Calculated properties

Compound, Space group, Case, Method, Remark, Result
orthorhombic FrGdHgS₃, Cmcm, -, r2SCAN+rVV10, -, Néel point 3.1 K; T_MF 7.9 K; Θ_CW -8.5 K; spin wave (SW) bandwidth W_SW 0.58 meV; maximum magnon velocity v_max 0.29 km/s
3R-CuAlO₂, -, manganese-on-copper substitution, r2SCAN with HSE06 band edges, -, zero-phonon line for hole capture in charge state 0 1.99 eV; Franck–Condon shift for hole capture at charge 0 0.27 eV; mean phonon energy ħω for hole capture at q = 0 68 meV; peak emission energy E_em for hole capture at charge 0 (if radiative) 1.73 eV
cubic RbNa₂Bi, Fm3̄m, -, LDA, -, volume per atom 29.6 Å^3/atom
Fm-3m CsF(100) on P4mm PbTiO3(210), -, -, r2SCAN+rVV10 with HSE06 band edges, -, valence band offset ΔE_v (positive if lower in PbTiO₃) -2.15 eV; conduction band offset ΔE_c (positive if lower in PbTiO₃) 2.34 eV
(100)-oriented orthorhombic Zr₂Co₂Al surface, Immm, thickness t = 6.0 Å, HSE12s, -, mean density of states in a window of roughly ±0.2 eV centred on E_F 0.884 states/eV per atom
Ag5Sc2F12, C2/m, -, r2SCAN, -, ΔE to next VB (same spin) 0.00 eV
hexagonal Sr₅In₅Sn, P6̄m2, -, r2SCAN, -, ΔH_f -0.56 eV per atom
monoclinic KSn₃Cl₇, C2/m, -, r2SCAN+rVV10, -, energy above the convex hull 82 meV/atom; atomisation energy per atom 3.22 eV per atom; mass per unit volume 3.48 g/cm3; ΔH_f (incl. SOC) -1.343 eV per atom
hexagonal AuCN, P6mm, -, r2SCAN+D3(BJ), -, lowest zone-centre optic mode frequency (negative when imaginary) 228.1 cm-1
MnTa2(P2O7)3, P21/c, -, r2SCAN+U, -, per-atom electron population of the occupied O(2p) states 4.8; centre of gravity of the occupied O 2p states with respect to the top of the valence band -5.09 eV
monoclinic CaGaF₅, C2/c, temperature: 300 K, r2SCAN, -, κ_lat (a axis) 3.0 W/(m K); lattice contribution to the b-axis thermal conductivity 2.0 W/(m K); κ_ph ∥ c 2.8 W/(m K)
triclinic BaY₂Si₂O₇F₂, P1̄, -, r2SCAN, -, effective mass of electrons 1.10 m0
monoclinic Pd₈SnGe, C2/m, -, r2SCAN, -, calculated E_gap 0.00 eV
orthorhombic Bi₃TaO₇, C222₁, CB electrons, HSE06 with spin–orbit coupling, -, Seebeck coefficient S at T = 600 K and doping concentration 1e+18 cm⁻³ -716 μV/K; Seebeck coefficient S at T = 600 K and doping concentration 1e+19 cm⁻³ -518 μV/K; Seebeck coefficient S at T = 600 K and doping concentration 1e+20 cm⁻³ -321 μV/K; Seebeck coefficient S at T = 600 K and doping concentration 1e+21 cm⁻³ -128 μV/K
rhombohedral Co₂NiPdAl₄, R3̄m, -, r2SCAN, -, Pd quadrupolar asymmetry parameter η_Q 0.00; magnitude of e²qQ/h at the Pd site 5.37 MHz; highest-frequency Pd NQR line 1.61 MHz
triclinic C₅H₆N₂O₂S, P1̄, -, r2SCAN+rVV10, -, energy above the convex hull 174 meV/atom; atomisation energy per atom 4.76 eV per atom; mass per unit volume 1.65 g/cm3
rhombohedral Ca₃Pt₈In, R3m, -, r2SCAN, -, ⟨ε_2^inter⟩ (800–2500 nm) 41
trigonal WTeSe, P3̄m1, temperature: 300 K, r2SCAN+rVV10, -, κ_lat (a axis) 38 W/(m K); lattice contribution to the b-axis thermal conductivity 38 W/(m K); κ_ph ∥ c 1.2 W/(m K)
trigonal Cs₃As₂Cl₉, P3̄m1, -, r2SCAN+rVV10, -, "pressure coefficient of the band gap dE_g/dP -125 meV/GPa; calculated derivative of the band gap with respect to ln V 2.17 eV; calculated direct band gap deformation potential ∂E_g,dir/∂ln V 2.17 eV; B 17.3 GPa"
cubic TiTaMnNi, F4̄3m, (001) in-plane biaxial strain of +1%, r2SCAN, without LO-TO splitting, highest optical phonon frequency at Γ 267 cm-1
nevskite (BiSe), -, neutral bismuth-site vacancy, r2SCAN+rVV10, -, ΔM_tot per vacancy 0.00 μ_B
VCoSiGe, Pmm2, 1 + 1 superlattice, LDA, -, mean density of states in a window of roughly ±0.4 eV centred on E_F 0.813 states/eV per atom
CdI2-type HfSe₂, -, -, rev-vdW-DF2, -, total magnetic moment per atom 0.00 μB per atom
Bi2Si3O9, P63/m, -, r2SCAN shifted to the HSE06 gap, -, index of refraction at 589 nm for light polarized perpendicular to the c-axis 1.87; refractive index along the c axis at 589 nm 1.83